Task: estimate the r2SCAN result for Mg5Ag3In [P63/mcm].
Answer: mean Bader basin volume (Mg) 7.1 Å³, mean Bader basin volume (Ag) 38.1 Å³ and mean Bader basin volume (In) 26.9 Å³

Task: estimate the r2SCAN result for Ag2Au5Ga [Pbam, #55].
Answer: mean Bader basin volume (Ag) 15.3 Å³, mean Bader basin volume (Au) 19.1 Å³ and mean Bader basin volume (Ga) 12.3 Å³

Q: What does r2SCAN give for Mn2CoGaN [C2/m, #12]?
A: The mean Bader basin volume (Mn) is 10.8 Å³, the mean Bader basin volume (Co) is 11.6 Å³, the mean Bader basin volume (Ga) is 16.7 Å³ and the mean Bader basin volume (N) is 8.9 Å³.

Task: estimate the r2SCAN result for HfZr3Fe4 [P4/mmm].
Answer: mean Bader basin volume (Hf) 14.3 Å³, mean Bader basin volume (Zr) 14.3 Å³ and mean Bader basin volume (Fe) 17.6 Å³